r²SCAN+rVV10 run on amorphous Zn53In22Ga16Sn9 oxide (remark: a learned potential made the glass) finished: specific heat capacity in the harmonic approximation at 500 K = 0.505 J/(g K), specific heat capacity in the harmonic approximation at 600 K = 0.520 J/(g K)
r2SCAN meta-GGA run on amorphous Fe53Co33Y14 (remark: a learned potential made the glass) finished: specific heat capacity in the harmonic approximation at 100 K = 0.240 J/(g K), specific heat capacity in the harmonic approximation at 150 K = 0.313 J/(g K), specific heat capacity in the harmonic approximation at 200 K = 0.348 J/(g K), specific heat capacity in the harmonic approximation at 250 K = 0.367 J/(g K), specific heat capacity in the harmonic approximation at 300 K = 0.378 J/(g K), specific heat capacity in the harmonic approximation at 400 K = 0.389 J/(g K)
r²SCAN+rVV10 run on amorphous As14Te74Se12 (remark: a learned potential made the glass) finished: specific heat capacity in the harmonic approximation at 500 K = 0.216 J/(g K), specific heat capacity in the harmonic approximation at 600 K = 0.217 J/(g K)
r²SCAN+rVV10 run on amorphous 50Al2O3–38.7HfO2–11.3Sc2O3 (mol%) (remark: a learned potential made the glass) finished: specific heat capacity in the harmonic approximation at 500 K = 0.610 J/(g K), specific heat capacity in the harmonic approximation at 600 K = 0.638 J/(g K)
r²SCAN+rVV10 run on amorphous 51.5SnO2–22.7In2O3–25.8ZnO (mol%) (remark: a learned potential made the glass) finished: specific heat capacity in the harmonic approximation at 500 K = 0.445 J/(g K), specific heat capacity in the harmonic approximation at 600 K = 0.459 J/(g K)
r²SCAN+rVV10 run on amorphous 39.7Ta2O5–52.9TiO2–7.4Bi2O3 (mol%) (remark: a learned potential made the glass) finished: specific heat capacity in the harmonic approximation at 500 K = 0.413 J/(g K), specific heat capacity in the harmonic approximation at 600 K = 0.427 J/(g K)
r²SCAN+rVV10 run on amorphous Si0.57B0.43O1.365N0.28 (remark: a learned potential made the glass) finished: specific heat capacity in the harmonic approximation at 500 K = 1.06 J/(g K), specific heat capacity in the harmonic approximation at 600 K = 1.14 J/(g K)
r²SCAN+rVV10 run on amorphous 49.6Ta2O5–18.5Y2O3–31.9SiO2 (mol%) (remark: a learned potential made the glass) finished: specific heat capacity in the harmonic approximation at 500 K = 0.411 J/(g K), specific heat capacity in the harmonic approximation at 600 K = 0.428 J/(g K)
r²SCAN+rVV10 run on amorphous 82.4SiO2–17.6Y2O3 (mol%) (remark: a learned potential made the glass) finished: specific heat capacity in the harmonic approximation at 500 K = 0.764 J/(g K), specific heat capacity in the harmonic approximation at 600 K = 0.807 J/(g K)
r²SCAN+rVV10 run on amorphous Ge22Sb10Se39Te29 (remark: a learned potential made the glass) finished: specific heat capacity in the harmonic approximation at 500 K = 0.256 J/(g K), specific heat capacity in the harmonic approximation at 600 K = 0.257 J/(g K)
r2SCAN meta-GGA run on amorphous Mo70Co30 (remark: a learned potential made the glass; some cells are partly ordered) finished: specific heat capacity in the harmonic approximation at 100 K = 0.183 J/(g K), specific heat capacity in the harmonic approximation at 150 K = 0.234 J/(g K), specific heat capacity in the harmonic approximation at 200 K = 0.257 J/(g K), specific heat capacity in the harmonic approximation at 250 K = 0.269 J/(g K), specific heat capacity in the harmonic approximation at 300 K = 0.277 J/(g K), specific heat capacity in the harmonic approximation at 400 K = 0.284 J/(g K)
r²SCAN+rVV10 run on amorphous As30Ge20Sn15Te35 (remark: a learned potential made the glass) finished: specific heat capacity in the harmonic approximation at 100 K = 0.191 J/(g K), specific heat capacity in the harmonic approximation at 150 K = 0.219 J/(g K), specific heat capacity in the harmonic approximation at 200 K = 0.232 J/(g K), specific heat capacity in the harmonic approximation at 250 K = 0.238 J/(g K), specific heat capacity in the harmonic approximation at 300 K = 0.242 J/(g K), specific heat capacity in the harmonic approximation at 400 K = 0.246 J/(g K)
r²SCAN+rVV10 run on amorphous Ge20In20Te60 (remark: a learned potential made the glass) finished: specific heat capacity in the harmonic approximation at 500 K = 0.217 J/(g K), specific heat capacity in the harmonic approximation at 600 K = 0.217 J/(g K)
r²SCAN+rVV10 run on amorphous Al0.57Hf0.43O1.59N0.084 (remark: a learned potential made the glass) finished: specific heat capacity in the harmonic approximation at 500 K = 0.483 J/(g K), specific heat capacity in the harmonic approximation at 600 K = 0.504 J/(g K)
r²SCAN+rVV10 run on amorphous 62.1SiO2–24.2Bi2O3–13.7HfO2 (mol%) (remark: a learned potential made the glass) finished: specific heat capacity in the harmonic approximation at 100 K = 0.156 J/(g K), specific heat capacity in the harmonic approximation at 150 K = 0.219 J/(g K), specific heat capacity in the harmonic approximation at 200 K = 0.269 J/(g K), specific heat capacity in the harmonic approximation at 250 K = 0.308 J/(g K), specific heat capacity in the harmonic approximation at 300 K = 0.339 J/(g K), specific heat capacity in the harmonic approximation at 400 K = 0.384 J/(g K)